Simulation summary

## K2PbGeBr6 (R3)
PET-MAD-S 1.6 (machine-learned potential) results
volume of the conventional unit cell (hexagonal axes): 1069 Å³
number of atoms in the cell: 30